r2SCAN+rVV10 with HSE06 band edges run on chalcopyrite InAlAs2 (I-42d), interstitial H, in the growth that favours it most finished: formation energy (charge +1, Fermi level at VBM) = 1.08 eV, formation energy (charge -1, Fermi level at VBM) = 2.96 eV
HSE12s run on CSe2 (P42/mnm) (remark: doubtful) finished: m_e* = 1.10 m_0
r2SCAN run on Ni₃Cu₃Ga₂ (Pmmm) (remark: metallic, and in good metals electrons carry most of the heat) finished: ratio of bulk modulus to shear modulus = 2.39, P-wave velocity V_P = 5.52 km/s, transverse elastic wave velocity v_t = 2.86 km/s, average sound velocity = 3.20 km/s, Debye temperature (Θ_D) = 423 K, glass limit of κ_lat = 1.2 W/mK
r2SCAN run on CoNiRhIr (R3m) finished: number of 3d electrons per cobalt atom in filled states = 7.7, centroid of the occupied Co 3d PDOS (E_F = 0) = -2.95 eV, number of 3d electrons per nickel atom in filled states = 8.7, centroid of the occupied Ni 3d PDOS (E_F = 0) = -2.36 eV, number of 4d electrons per rhodium atom in filled states = 8.2, centroid of the occupied Rh 4d PDOS (E_F = 0) = -3.13 eV
r2SCAN+U run on Mg₁₄ZnCoO₁₆ (Pmmm) finished: bulk modulus K = 170 GPa
r2SCAN+rVV10 with HSE06 band edges run on trigonal germanium dioxide (10-11) grown on germanium selenide (100) finished: valence band offset ΔE_v (positive if lower in GeSe) = -3.39 eV, conduction band offset ΔE_c (positive if lower in GeSe) = 0.71 eV
r2SCAN run on holmium pentaphosphide (P2₁/m) finished: C11 = 119 GPa, C12 = 38.3 GPa, C13 = 34.4 GPa, C22 = 181 GPa, C23 = 36.4 GPa, C33 = 152 GPa
r2SCAN run on B2 CoAl (Pm-3m), (110) surface, ending in CoAl over CoAl finished: workfunction = 4.99 eV